{"compound": "Imma Zn2SnO4(001) [spinel (100)] on Cmc21 BaMgF4(010)", "method": "r2SCAN+rVV10 with HSE06 band edges", "valence offset (film less substrate) [eV]": 3.34, "conduction offset (film less substrate) [eV]": -3.31}
{"compound": "samarium iridium oxide Sm3IrO7", "space_group": "Pm, No. 6", "method": "r2SCAN meta-GGA", "mean Bader basin volume (Sm) [Å³]": 15.2, "mean Bader basin volume (Ir) [Å³]": 11.4, "mean Bader basin volume (O) [Å³]": 13.2}
{"compound": "Cs2B12Br12", "space_group": "R-3, No. 148", "method": "r2SCAN+rVV10", "electron density of states mass [m_e]": 0.77, "effective density of conduction states at 300 K [per cm³]": 1.7e+19, "distance to the next conduction band [eV]": 0.37, "hole mass [m_e]": 20, "hole density of states mass [m_e]": 6.3, "effective density of valence states at 300 K [per cm³]": 3.9e+20}
{"compound": "Li2BaSiO4", "space_group": "P63cm, No. 185", "system": "T/K = 300", "method": "r2SCAN meta-GGA", "frequency below which heat is carried in 100 nm grains (50%) [cm-1]": 75, "frequency below which heat is carried in 100 nm grains (90%) [cm-1]": 278}